Calculated properties

AlB4Sb3As2 [R3m] by MACE-MPA-0 (machine-learned potential) => volume of the unit cell (hexagonal axes, 30 atoms) 544.6 Å³
Ga2In2AsP3 [Fmm2] by PET-OMAD-S (machine-learned potential) => unit-cell volume 746.0 Å³, number of atoms in the cell 32
Gd4TiO4Te4 [C2/m] by DFT (r2SCAN) => volume of the unit cell 572.3 Å³, number of formula units Z 2
WHfN2 [P-6m2] by DFT (r2SCAN) => cell volume 43.81 Å³, number of atoms in the cell 4
Rb2NaZrCl6 [Fm-3m] by r2SCAN+rVV10 => cell volume (Z = 4) 1120 Å³, volume per atom 28.00 Å³
Co2B [I4/mcm] by HSEsol => cell volume (Z = 4) 101.4 Å³
AgCuZn3 [P3m1] by DFT (PBE) => unit cell volume 81.02 Å³, number of formula units Z 1, volume per atom 16.20 Å³
CrMo2Ti [P4/mmm] by MACE-MPA-0 (machine-learned potential) => cell volume 58.32 Å³, number of atoms in the cell 4
TaScMgO5 [P-1] by r2SCAN+U => unit cell volume 185.4 Å³, number of formula units Z 2, volume per atom 11.59 Å³
TiZrSe3S3 [Pm] by HSE06+D3(BJ) => unit cell volume (8 atoms) 158.9 Å³, volume per atom 19.86 Å³
Ca3BaSe4 [P4/mmm] by PET-MAD-S 1.6 (machine-learned potential) => unit cell volume 233.3 Å³, number of formula units Z 1, volume per atom 29.16 Å³
Ti4VC2N3 [R3m] by DFT (PBEsol) => conventional cell volume (hexagonal axes) 280.9 Å³, number of formula units Z 3
CuAcSeO6 [P312] by mBEEF => unit cell volume 117.0 Å³, number of formula units Z 1
Pb2In2KCs [P4mm] by DFT (r2SCAN) => unit cell volume 231.1 Å³, number of formula units Z 1
V2OF5 [P1] by r2SCAN+U => volume of the unit cell (32 atoms) 402.9 Å³, volume per atom 12.59 Å³
GaBa2Se [Cmcm] by DFT (PBEsol) => unit-cell volume (Z = 4) 567.2 Å³
VLiRb2S4 [Fddd] by DFT (r2SCAN) => unit cell volume 1802 Å³, number of formula units Z 8
Au3Zn [P4/mbm] by DFT (r2SCAN) => unit cell volume (8 atoms) 133.9 Å³
CrMnY2O6 [P2_1/c] by DFT (r2SCAN) => unit-cell volume 221.4 Å³, number of atoms in the cell 20
Au4Mn [I4/m] by DFT (r2SCAN) => conventional cell volume 170.5 Å³, number of formula units Z 2
CsBC [P-6m2] by PBEsol+D3(BJ) => volume of the conventional unit cell (3 atoms) 42.71 Å³
PdTi5Sb2 [I4/mcm] by DFT (PBEsol) => cell volume (32 atoms) 554.0 Å³, volume per atom 17.31 Å³
MnCu2Te2 [F-43m] by DFT (r2SCAN) => unit cell volume 1733 Å³, number of formula units Z 16, volume per atom 21.66 Å³
ganomalite-type Pb3Ca2Si3O11 by r2SCAN+rVV10 => cell volume (57 atoms) 847.0 Å³
delafossite AgInO2 [R-3m] by SevenNet-0 (machine-learned potential) => cell volume (hexagonal axes, Z = 3) 185.1 Å³
VNpPaO6 [P-31c] by r2SCAN+U => conventional cell volume (18 atoms) 247.5 Å³
TaNb3Ni8 [P3m1] by PET-OMAD-S (machine-learned potential) => cell volume 150.3 Å³, number of formula units Z 1, volume per atom 12.52 Å³
Sc4CN [C2/m] by revTPSS => volume of the unit cell 199.0 Å³, number of formula units Z 2, volume per atom 16.58 Å³
TaNbN2 [Imm2] by DFT (r2SCAN) => conventional cell volume (16 atoms) 173.1 Å³, volume per atom 10.82 Å³
vacancy-ordered double perovskite Rb2HfCl6 [Fm-3m] by DFT (r2SCAN) => unit-cell volume (36 atoms) 1058 Å³, volume per atom 29.39 Å³
PdWTe4 [P-3m1] by rev-vdW-DF2 => cell volume 158.8 Å³, number of formula units Z 1
RuK2I6 [Fm-3m] by SevenNet-l3i5 (machine-learned potential) => volume of the conventional unit cell (36 atoms) 1466 Å³